DFT results

MnCoAl₁₂ [No. 38], neutral Al vacancy (VAl) (next to 10 Al and 1 Mn), 42-atom cell, chemical potentials of the pure elements by HSE06 (remark: doubtful: it includes the strain energy of another functional's geometry) -> formation energy 0.39 eV
Mg₃Zn₄S₂Se₅ [No. 160], neutral Zn vacancy (VZn) (site 1 of 4), 42-atom cell, chemical potentials of the pure elements by SOGGA11 (remark: doubtful: it includes the strain energy of another functional's geometry) -> formation energy 3.59 eV
HfSnS₄ [No. 156], neutral Hf-on-Sn antisite (HfSn) (site 1 of 2), 48-atom cell, chemical potentials of the pure elements by HSE06+D3(BJ) (remark: doubtful: it includes the strain energy of another functional's geometry) -> formation energy -3.21 eV
Ca₂Pt₃PdSi₄ [No. 21], neutral Pt self-interstitial (Ptᵢ), 30-atom cell, chemical potentials of the pure elements by HSE06 (remark: doubtful: it includes the strain energy of another functional's geometry) -> formation energy 0.77 eV
Nb₃Ru₅Co₂Ag₂ [No. 6], neutral Ag-on-Ru antisite (AgRu) (next to 2 Co, 4 Nb and 6 Ru), 24-atom cell, chemical potentials of the pure elements by HSE06 (remark: doubtful: it includes the strain energy of another functional's geometry) -> formation energy 1.62 eV
Ba₃ZnO₄ [No. 167], neutral Ba-on-Zn antisite (BaZn), 32-atom cell, chemical potentials of the pure elements by r2SCAN -> formation energy 0.11 eV
Sb₃Se₄ [No. 166], neutral Sb vacancy (VSb) (site 1 of 2), supercell size: 49 atoms, chemical potential limit: Se-rich by r²SCAN+D4 (remark: doubtful: it includes the strain energy of another functional's geometry) -> formation energy -1.83 eV
ordered W₀.₅Mo₀.₅Al₅ [No. 149], neutral Al vacancy (VAl) (site 1 of 5), 36-atom cell, chemical potentials of the pure elements by MACE-MPA-0 (machine-learned potential) -> formation energy 1.55 eV
Y₄BiTe₃ [No. 139], neutral Y vacancy (VY) (next to 1 Bi and 5 Te), 40-atom cell, chemical potentials of the pure elements by r²SCAN+SOC -> formation energy 0.36 eV
chalcopyrite-ordered GaSb₀.₅As₀.₅, neutral Ga vacancy (VGa), under gallium-rich conditions by r²SCAN+rVV10 -> formation energy 2.65 eV
Mg₅Ga₂ [No. 72], neutral Mg vacancy (VMg), Wyckoff position 4a at (0, 0, 0.25), Mg-rich limit by r2SCAN -> formation energy 0.65 eV
pyrite-type IrO₂, neutral O vacancy (VO), under oxygen-rich conditions by r2SCAN -> formation energy 4.06 eV
ordered AlP₀.₂Sb₀.₈ [No. 82], neutral P vacancy (VP), 40-atom cell, chemical potentials of the pure elements by vdW-DF-cx (remark: doubtful: it includes the strain energy of another functional's geometry) -> formation energy 3.68 eV
Al₅Ge [No. 65], neutral Ge-on-Al antisite (GeAl) (site 1 of 3), supercell size: 36 atoms, chemical potential limit: Al-rich by PET-OMAD-S (machine-learned potential) -> formation energy 0.01 eV
ordered Sn₀.₁₂₅Ge₀.₇₅Si₀.₁₂₅ [No. 8], neutral Ge vacancy (VGe) (site 1 of 12), 32-atom cell, chemical potentials of the pure elements by HSE06 (remark: doubtful: it includes the strain energy of another functional's geometry) -> formation energy 2.44 eV
Ti6Cr2C3N5 [P1], neutral Ti vacancy (site 1 of 6), 32-atom cell, from the pure elements by PBEsol -> formation energy 5.62 eV
Y3Sc2InN6 [P2/m], neutral Sc-on-Y antisite (site 1 of 2), 24-atom cell, from the pure elements by HSE06 -> formation energy -0.49 eV
Ga3Al3N5P [Pm], neutral N vacancy (site 1 of 5), 24-atom cell, from the pure elements by r2SCAN -> formation energy 4.56 eV
MgZrGa₂ [No. 123], neutral Ga vacancy (VGa), 32-atom cell, chemical potentials of the pure elements by PBEsol -> formation energy 1.64 eV
As₁₀Te₃ [No. 166], neutral As self-interstitial (Asᵢ), supercell size: 52 atoms, chemical potential limit: As-rich by optB88-vdW (remark: doubtful: it includes the strain energy of another functional's geometry) -> formation energy 2.69 eV
BaScAuSe3 [P21/m], neutral Ba vacancy, 24-atom cell, from the pure elements by LDA (remark: doubtful: it includes the strain energy of another functional's geometry) -> formation energy 5.24 eV
V₃GaN [No. 63], neutral N vacancy (Vac(N)), 30-atom cell, chemical potentials of the pure elements by HSE06 (remark: doubtful: it includes the strain energy of another functional's geometry) -> formation energy 3.25 eV
Fe₂AlB₂ MAB phase, neutral B vacancy (VB), under boron-rich conditions by r2SCAN -> formation energy 0.97 eV
PdCu4 [P42/m], neutral Pd vacancy, Pd-rich by r2SCAN -> formation energy 1.62 eV